Computed values

## Sr3Ga3TaSi2O14 in P321, holes
HSE06 with spin–orbit coupling results
Seebeck coefficient at 900 K (doping 1e+18 per cm³): 827 μV/K
Seebeck coefficient at 900 K (doping 1e+19 per cm³): 628 μV/K
Seebeck coefficient at 900 K (doping 1e+20 per cm³): 430 μV/K
Seebeck coefficient at 900 K (doping 1e+21 per cm³): 232 μV/K

## La$_{2}$Cu$_{2}$O$_{2}$SeS in P4mm, #99, holes
HSE06 with spin–orbit coupling results
Seebeck coefficient at 900 K (doping 1e+18 per cm³): 709 μV/K
Seebeck coefficient at 900 K (doping 1e+19 per cm³): 511 μV/K
Seebeck coefficient at 900 K (doping 1e+20 per cm³): 316 μV/K
Seebeck coefficient at 900 K (doping 1e+21 per cm³): 139 μV/K

## KCuThS$_{3}$ in Cmcm, #63, electrons
HSE06 with spin–orbit coupling results
Seebeck coefficient at 900 K (doping 1e+18 per cm³): -635 μV/K
Seebeck coefficient at 900 K (doping 1e+19 per cm³): -438 μV/K
Seebeck coefficient at 900 K (doping 1e+20 per cm³): -245 μV/K
Seebeck coefficient at 900 K (doping 1e+21 per cm³): -94 μV/K

## NaCl-type SmBi, electrons
r2SCAN with spin–orbit coupling results
remark: The undoped crystal's own electrons and holes change the coefficient by 10 μV/K or more up to 10²¹ per cm³ at 300 K, up to 10²¹ at 600 K and up to 10²¹ at 900 K, and the second set's often at heavier doping and lower temperature too. Those values hang on the overlap, and on giving electrons and holes the same relaxation time. r2SCAN can close a real gap. In the DFT code and without spin-orbit coupling, HSE06 gives these bands no gap
Seebeck coefficient at 900 K (doping 1e+18 per cm³): -22 μV/K
Seebeck coefficient at 900 K (doping 1e+19 per cm³): -22 μV/K
Seebeck coefficient at 900 K (doping 1e+20 per cm³): -23 μV/K
Seebeck coefficient at 900 K (doping 1e+21 per cm³): -29 μV/K